DFT results

r2SCAN+rVV10 run on AgCe3K4S8 in R-3m finished: formation energy relative to the convex hull = 43 meV/atom, cohesion energy = 4.53 eV per atom, D(EF) = 0.91 per eV per atom, bare Sommerfeld coefficient = 34.4 mJ/(mol K²), calculated density = 3.71 g/cc
DFT (r2SCAN) run on trigonal F6Li2Zr finished: vibrational entropy at 50 K = 9.9 J/(mol K), vibrational entropy at 100 K = 44.1 J/(mol K), vibrational entropy at 200 K = 126.0 J/(mol K), vibrational entropy at 298 K = 194.4 J/(mol K), vibrational entropy at 600 K = 335.7 J/(mol K), vibrational entropy at 1000 K = 446.4 J/(mol K)
DFT (r2SCAN) run on Fe2MnZn6 in C2/m finished: formation energy relative to the convex hull = 60 meV/atom, cohesion energy = 2.38 eV per atom, D(EF) = 0.32 per eV per atom, bare Sommerfeld coefficient = 6.84 mJ/(mol K²), calculated density = 7.69 g/cc
r2SCAN with the coupling to phonons run on H2Ti in R-3m, spin-orbit: if heavy finished: electronic heat capacity coefficient calculated with r2SCAN, after any correction for spin-orbit interaction = 3.97 mJ/(mol K²); vs observed: H2Ti (phase not stated): Sommerfeld coefficient 4.5 mJ/(mol K²)
DFT (r2SCAN) run on Au10In3 with 1/20 substitution of Au atoms by Ni finished: relative volume of formation = -6.70 %, formation enthalpy = -0.120 eV/atom, energy above the convex hull of competing phases = 0.011 eV/atom
r2SCAN+rVV10 run on BaBi3 in Cmcm finished: formation energy relative to the convex hull = 78 meV/atom, cohesion energy = 3.00 eV per atom, D(EF) = 0.53 per eV per atom, bare Sommerfeld coefficient = 5.04 mJ/(mol K²), calculated density = 8.82 g/cc, formation energy with SOC = -0.548 eV per atom
r2SCAN+U run on InMo4O6 in P4/mbm finished: formation energy relative to the convex hull = 279 meV/atom, D(EF) = 0.14 per eV per atom, bare Sommerfeld coefficient = 3.6 mJ/(mol K²), calculated density = 6.81 g/cc
DFT (r2SCAN) run on F9SbSn3 in Pbcm finished: molar heat capacity at constant volume at 50 K = 104 J/(mol K), molar heat capacity at constant volume at 100 K = 185 J/(mol K), molar heat capacity at constant volume at 200 K = 263 J/(mol K), molar heat capacity at constant volume at 298 K = 291 J/(mol K), molar heat capacity at constant volume at 600 K = 315 J/(mol K), molar heat capacity at constant volume at 1000 K = 321 J/(mol K)
DFT (r2SCAN) run on Pt2SiTm in Pnma (remark: 4f levels left out) finished: formation energy relative to the convex hull = 0.0 meV/atom, D(EF) = 0.34 per eV per atom, bare Sommerfeld coefficient = 3.24 mJ/(mol K²), calculated density = 14.36 g/cc, formation energy with SOC = -1.249 eV per atom
DFT (r2SCAN) run on Sc6Ni2Cu in Immm finished: formation energy relative to the convex hull = 29 meV/atom, cohesion energy = 4.42 eV per atom, D(EF) = 1.11 per eV per atom, bare Sommerfeld coefficient = 23.49 mJ/(mol K²), calculated density = 4.35 g/cc
PBEsol+DMFT run on MnP-type AsFe, (001) surface plane, 8.9-Å-thick slab (remark: not the ground state) finished: Sommerfeld constant = 24.90 mJ/(mol K²)
DFT (r2SCAN) run on Al2O12Se3 in R-3 finished: molar heat capacity at constant volume at 50 K = 39 J/(mol K), molar heat capacity at constant volume at 100 K = 112 J/(mol K), molar heat capacity at constant volume at 200 K = 224 J/(mol K), molar heat capacity at constant volume at 298 K = 289 J/(mol K), molar heat capacity at constant volume at 600 K = 374 J/(mol K), molar heat capacity at constant volume at 1000 K = 405 J/(mol K)